{"formula": "monoclinic copper bismuth oxide (Bi2CuO4)", "sg": "C2/c", "xc": "r²SCAN", "total magnetic moment [μB/formula unit]": 0.00}
{"formula": "trigonal NiGa2Se4", "sg": "P-3m1", "xc": "r²SCAN", "total magnetic moment [μB/formula unit]": 0.00}
{"formula": "tetragonal nickel tantalate (NiTa2O6)", "sg": "P42/mnm", "xc": "r²SCAN", "remark": "other calculations of this phase find no net moment", "total magnetic moment [μB/formula unit]": 2.00}
{"formula": "monoclinic Zn5NiO6", "sg": "C2/m", "xc": "HSE06", "remark": "another spin order may be lower", "total magnetic moment [μB/formula unit]": 2.00}
{"formula": "triclinic CsSrTiBr6", "sg": "P1", "xc": "r²SCAN+U+rVV10", "total magnetic moment [μB/formula unit]": 1.00}
{"formula": "TiCr2Si6", "sg": "C222", "xc": "PBE", "total magnetic moment [μB/formula unit]": 0.00}
{"formula": "hexagonal chromium gallium carbide (Cr2GaC)", "sg": "P63/mmc", "xc": "vdW-DF2", "remark": "in its own antiferromagnetic order", "total magnetic moment [μB/formula unit]": 0.00}
{"formula": "monoclinic KEuSiS4", "sg": "P21", "xc": "r²SCAN0", "total magnetic moment [μB/formula unit]": 6.00}
{"formula": "NdTiGe", "sg": "P4/nmm", "xc": "r²SCAN", "remark": "4f moments left out", "total magnetic moment [μB/formula unit]": 1.68}
{"formula": "cubic SiAs4S8", "sg": "F-43m", "xc": "r²SCAN+rVV10", "total magnetic moment [μB/formula unit]": 0.00}
{"formula": "monoclinic La10Ru4I5", "sg": "Pm", "xc": "r²SCAN+rVV10", "total magnetic moment [μB/formula unit]": 0.00}
{"formula": "Mn3Sn2O2", "sg": "R-3m", "xc": "SCAN", "remark": "another spin order may be lower", "total magnetic moment [μB/formula unit]": 10.46}
{"formula": "orthorhombic TaSn", "sg": "Imm2", "xc": "r²SCAN", "total magnetic moment [μB/formula unit]": 0.00}
{"formula": "orthorhombic carbon monoxide (CO)", "sg": "Pnma", "xc": "r²SCAN+rVV10", "total magnetic moment [μB/formula unit]": 0.00}
{"formula": "orthorhombic palladium dioxide (PdO2)", "sg": "Pbcn", "xc": "PBE", "total magnetic moment [μB/formula unit]": 0.00}
{"formula": "NiGa", "sg": "P213", "xc": "PBE", "total magnetic moment [μB/formula unit]": 0.00}
{"formula": "cubic MnCo7", "sg": "Fm-3m", "xc": "PBEsol", "total magnetic moment [μB/formula unit]": 11.74}
{"formula": "κ-Co3AlC", "sg": "Pm-3m", "xc": "r²SCAN", "total magnetic moment [μB/formula unit]": 2.87}
{"formula": "Cs2CuP", "sg": "Cmcm", "xc": "r²SCAN+rVV10", "total magnetic moment [μB/formula unit]": 0.00}
{"formula": "cubic LiMn2In", "sg": "F-43m", "xc": "r²SCAN", "total magnetic moment [μB/formula unit]": 0.26}
{"formula": "orthorhombic Co4RhNiAl6", "sg": "Imm2", "xc": "HISS", "remark": "another spin order may be lower", "total magnetic moment [μB/formula unit]": 4.73}
{"formula": "trigonal LuZr2N2", "sg": "P-3m1", "xc": "r²SCAN", "total magnetic moment [μB/formula unit]": 0.6}
{"formula": "L12 Ni3Fe", "sg": "Pm-3m", "xc": "PBEsol", "total magnetic moment [μB/formula unit]": 4.66}
{"formula": "NiGeF4", "sg": "C2/c", "xc": "HSE06", "remark": "another spin order may be lower", "total magnetic moment [μB/formula unit]": 2.00}
{"formula": "rhombohedral Cs2AgAu", "sg": "R-3m", "xc": "PBE", "total magnetic moment [μB/formula unit]": 0.00}
{"formula": "D022 VPd3", "xc": "PBEsol", "total magnetic moment [μB/formula unit]": 0.34}
{"formula": "tetragonal RbAl3F10", "sg": "P4/mbm", "xc": "r²SCAN", "total magnetic moment [μB/formula unit]": 0.00}
{"formula": "triclinic Pt7Ni4", "sg": "P-1", "xc": "PBEsol", "total magnetic moment [μB/formula unit]": 4.66}
{"formula": "orthorhombic BaTm2CuO5", "sg": "Pnma", "xc": "PBEsol", "remark": "in its own antiferromagnetic order; 4f moments left out", "total magnetic moment [μB/formula unit]": 0.00}
{"formula": "tetragonal SrPdMnGe2", "sg": "I-4m2", "xc": "PBEsol", "remark": "other calculations of this phase find no net moment", "total magnetic moment [μB/formula unit]": 3.10}
{"formula": "tetragonal K2V5O13", "sg": "I4mm", "xc": "PBE+U", "remark": "another spin order may be lower", "total magnetic moment [μB/formula unit]": 1.0}
{"formula": "trigonal KLa2SbTe2", "sg": "P-3m1", "xc": "r²SCAN+rVV10", "total magnetic moment [μB/formula unit]": 0.00}